DFT results

We ran r2SCAN meta-GGA on mullite-type Bi<sub>2</sub>Ga<sub>2</sub>Al<sub>2</sub>O<sub>9</sub> and found that its field gradient Vzz (Bi) is -51.1 ×10²¹ V/m², its field gradient's asymmetry (Bi) is 0.15, its quadrupole coupling size (Bi) is 521 MHz, its highest NQR line (Bi) is 86.7 MHz, its field gradient Vzz (Ga) is 3.87 ×10²¹ V/m² and its field gradient's asymmetry (Ga) is 0.47.